- ScTi3Bi2P2 in P3m1, P3m1 order with 24% unlike pairs: r²SCAN+SOC (remark: doubtful: a label or description may not fit the structure that was computed) density of states within about 0.4 eV of the Fermi level 0.638 states/eV per atom
- CaMg2N4W in Pmn21: r2SCAN highest polar longitudinal frequency 930 cm-1
- C14H10O2N4 in P-1: r²SCAN+rVV10 electron mass (at 7° from the normal to the bc plane) 2.6 m_e, electron mass (at 9° from b) 4.0 m_e, electron mass (at 5° from the normal to the ab plane) 7.5 m_e
- RbPr2CuS4 in Cmcm: r²SCAN+rVV10 (remark: 4f levels left out) calculated band gap 1.00 eV
- AuBaSeTe2Y in Cmcm: HSE06+SOC undoped Seebeck coefficient (a, 600 K) 157 μV/K, undoped Seebeck coefficient (b, 600 K) 280 μV/K, undoped Seebeck coefficient (b, 900 K) 210 μV/K, undoped Seebeck coefficient (c, 600 K) 107 μV/K, undoped Seebeck coefficient (c, 900 K) 114 μV/K
- Mo8NbW2 in C2/m: r2SCAN energy of formation -0.04 eV per atom
- Cu2Au6Al in C2/m: r2SCAN nearest neighbours (Au–Al) 2.60 Å, nearest neighbours (Cu–Au) 2.68 Å
- Br5Cs2HfI in I4mm, +1% biaxial strain in the (110) plane: sX-LDA calculated smallest direct gap 3.345 eV
- CdSSeZn in R3m: G₀W₀@r²SCAN (with r²SCAN's spin-orbit coupling added) calculated least direct gap by G0W0 with spin-orbit coupling 1.85 eV, calculated excess of the least direct gap over the band gap by G0W0 with spin-orbit coupling 0.00 eV
- Ga3Ir4La2Sb in P-4m2: r2SCAN colour CIELAB (L*) 77, colour CIELAB (a*) 2, colour CIELAB (b*) 1, colour CIELAB (C*) 3
- F2Mg2O3Se in Pnma, Cl substituting for O, site 4c at 0.16 0.25 0.1, in the growth that favours it most: r²SCAN with HSE06 band edges formation energy with Fermi level at valence band top (charge +1) -0.95 eV, formation energy with Fermi level at valence band top (charge 0) 2.12 eV, formation energy with Fermi level at valence band top (charge -1) 6.45 eV
- Ag2AlInO4 in P-3m1, O vacancy, site 2d at 1/3 2/3 0.09: r²SCAN with HSE06 band edges (remark: further charges may be stable) emission width at 300 K (electron capture at charge +1) 0.38 eV
- AgBaH6Ir in F-43m, on the lattice of NaBaIrH6: TASK calculated band gap 4.39 eV
- 33.3Ga2O3–66.7ZnO glass (mol%): r²SCAN+rVV10 (remark: a learned potential made the glass) density 5.32 g/cm³
- CaYPd6 in P4/mmm: r2SCAN states at the Fermi level per eV per atom of its element (Ca 3d) 0.33, states at the Fermi level per eV per atom of its element (Y 4d) 0.51, states at the Fermi level per eV per atom of its element (Pd 4d) 0.52
- Ca8CuGa2 in C2/m: r2SCAN interband ε2 (0.5 eV) 53, interband ε2 (0.75 eV) 47, interband ε2 (1 eV) 30, interband ε2 (1.25 eV) 23, interband ε2 (1.5 eV) 20, interband ε2 (2 eV) 11
- Hf2Ta3VC6 in C2/m, (100) surface, 9.4 Å film: r2SCAN surface energy 3.68 J/m²
- manganese metagermanate (MnGeO3) in C2/c: r²SCAN+U field gradient Vzz (Ge) -10.1 ×10²¹ V/m², field gradient's asymmetry (Ge) 0.40, quadrupole coupling size (Ge) 47.7 MHz, highest NQR line (Ge) 7.85 MHz
- WAlO4 in Imm2: r2SCAN (remark: doubtful) energy relative to the Cmmm order 62.19 meV/atom
- CuO6Rh3 in Cmmm: HSE06 calculated band gap 0.00 eV
- Br6KRbU in P-31c: r²SCAN+U shifted to the HSE06 gap refractive index at long wavelengths 1.66, electronic permittivity 2.76, refractive index at 589 nm 1.69, birefringence at long wavelengths 0.008, birefringence at 589 nm 0.008, Abbe number 27
- K3O8P2Sc in P-3: r2SCAN static permittivity 10.1
- C4Br2F6Te in C2/c, at 4.5 GPa: rev-vdW-DF2 hole mass (harmonic mean over directions) 1.450 m_e
- AsCuF5 in C2/c, free-standing 2D crystal, 2 layers: SevenNet-0+D3(BJ) (machine-learned potential) (remark: not the ground state) cleavage energy 0.36 J/m²
- ZnVAsO6 in P-31c, electrons: r²SCAN+SOC Seebeck coefficient at 600 K (doping 1e+18 per cm³) -677 μV/K, Seebeck coefficient at 600 K (doping 1e+19 per cm³) -479 μV/K, Seebeck coefficient at 600 K (doping 1e+20 per cm³) -288 μV/K, Seebeck coefficient at 600 K (doping 1e+21 per cm³) -141 μV/K
- Ag2In2Te3S in C2: r²SCAN's bands fitted to HSE06's (with spin-orbit coupling) band gap of the bands used, in HSE06 with spin-orbit coupling 0.94 eV
- O6RuScTi in P-31c: r2SCAN electron mass (in the ab plane) 8.2 m_e, electron mass (along c) 8.6 m_e
- SnV2 in I4/mmm, at 3 GPa: r2SCAN lowest optical phonon at the zone centre (negative if imaginary) 189.3 cm⁻¹
- Cu8PdSc3 in P3m1: r2SCAN permittivity at 633 nm (ε1) -3.9, permittivity at 633 nm (ε2) 16
- MoNi5 in P-62m, W substituting for Mo, 1 in 6: PBEsol substitution energy -0.12 eV
- PdPt3W2 in Pmm2: r2SCAN states at the Fermi level per eV per atom of its element (W 5d) 0.85, states at the Fermi level per eV per atom of its element (Pd 4d) 0.27, states at the Fermi level per eV per atom of its element (Pt 5d) 0.31
- Cr2GaNa3O6 in C2/m: r²SCAN+U shifted to the HSE06 gap refractive index at long wavelengths 1.88, electronic permittivity 3.54, refractive index at 589 nm 1.91, birefringence at long wavelengths 0.123, birefringence at 589 nm 0.134, Abbe number 39